DFT results

With r²SCAN+rVV10, we obtain for UBi2NaSe6 (R3, No. 146) an energy above the hull (EAH) of 70 meV/atom, a cohesive energy of 3.70 eV/atom, a ρ<sub>calc</sub> of 6.51 g/cc and a SOC-corrected formation energy of -0.807 eV/atom.
Calculations on Sr<sub>2</sub>ZnSnS<sub>5</sub> (Cmc2<sub>1</sub>) with DFT (r2SCAN) yield a total (electronic + ionic) dielectric constant of 17.
With DFT (r2SCAN), we obtain for Y<sub>2</sub>Mo<sub>3</sub>O<sub>12</sub> (P-42<sub>1</sub>m) (remark: signs depend on the cell's orientation) an EO coefficient r63 of -2.69 pm/V and an EO coefficient r41 of -2.63 pm/V.
With DFT (r2SCAN), we obtain for Au6GaSb2 (C2/m) a formation enthalpy of 0.0 eV/atom.
Calculations on melt-quenched amorphous Al<sub>0.47</sub>Si<sub>0.35</sub>Ti<sub>0.11</sub>Ba<sub>0.07</sub>O<sub>x</sub> with r²SCAN+rVV10 (remark: a learned potential made the glass) yield a 300 K min. thermal conductivity (Cahill-Pohl) of 1.1 W/(m·K), a high-T Cahill-Watson-Pohl minimum thermal conductivity of 1.3 W/(m·K), a longitudinal sound velocity of 6.03 km/s and a transverse sound velocity of 3.43 km/s.
With r²SCAN+U, we obtain for SrSCl (C2/m) a volume per atom of 32 Å³ per atom.
With optB88-vdW, we obtain for HfNi<sub>2</sub>Al<sub>5</sub> (I4/mmm) (-4.5% biaxial strain in the (001) plane, other dimensions held) an electronic density of states near the Fermi level (within about 0.2 eV) of 0.260 states/eV per atom, a ΔE vs. the undeformed cell of 58.17 meV/atom and a half-trace of the in-plane stress tensor (compression negative) of -16.08 GPa.
Calculations on Sc<sub>4</sub>RuZn<sub>3</sub> (P4/mmm) with DFT (r2SCAN) yield a Sc–Ru nearest-neighbor distance of 2.77 Å and a Sc–Zn nearest-neighbor distance of 2.88 Å.
Calculations on Cr<sub>3</sub>GeN (Cmcm) with DFT (r2SCAN) yield a fractional change in magnetic moment per fractional change in volume of 1.07 and a bulk modulus of 126 GPa.
Calculations on Ru<sub>2</sub>TiGe (P4/mmm) with DFT (r2SCAN) yield a K<sub>0</sub> of 236 GPa.
Calculations on Mg<sub>4</sub>GaSn<sub>2</sub> (P1) with DFT (r2SCAN) yield a Drude plasma frequency of 3.32 eV, a √⟨v_F²⟩ of 5.68 ×10⁵ m/s, a product of resistivity and mean free path of 27.5 ×10⁻¹⁶ Ω m², an ω<sub>p</sub>,min of 2.58 eV, a maximum plasma frequency of 3.70 eV and a resistivity scaling figure of merit ρλ for the best axis of 23.3 ×10⁻¹⁶ Ω m².
With PET-MAD-S 1.6 (machine-learned potential), we obtain for CsSnBi (P6<sub>3</sub>mc) a K<sub>0</sub> of 18 GPa.
With DFT (r2SCAN), we obtain for a neutral palladium monovacancy in HfPtPd<sub>2</sub> (Cmcm) (32-atom cell) an average outward breathing displacement of the defect's nearest neighbours of -0.035 Å and a maximum host-atom displacement Δr<sub>max</sub> of 0.074 Å.
With r²SCAN+rVV10, we obtain for SnAsTe (P-3m1) a volume per atom of 29 Å³ per atom.
With AM05, we obtain for AgAuIn<sub>2</sub>Te<sub>4</sub> (I-4) (remark: doubtful: it includes the strain energy of another functional's geometry) a formation enthalpy of -0.2 eV/atom.
With r²SCAN with HSE06 band edges, we obtain for lithium substituting for zinc in Zn<sub>2</sub>GaPN<sub>4</sub> (I-4) (site 2c at 0 0.5 0.25) (remark: further charges may be stable) a ZPL position for electron capture by a center of charge 0 of 3.34 eV, a lattice relaxation energy for electron capture by the 0 charge state of 0.66 eV, an average phonon energy ⟨ħω⟩ for electron trapping at a defect of charge 0 of 74 meV, a Huang–Rhys factor (lower bound) for electron capture in the 0 charge state of 9.0, a classical barrier height E<sub>b</sub> for radiationless electron capture at defect charge 0 of 2.72 eV and an emission peak energy for radiative electron capture in charge state 0 of 2.68 eV.